First-principles data

| formula | symmetry | theory | real part ε_1 of the complex permittivity for 633 nm light | imaginary relative permittivity (2nk) at 633 nm |
|---|---|---|---|---|
| orthorhombic YSn3 | Cmcm, orthorhombic | r2SCAN | -8.9 | 23 |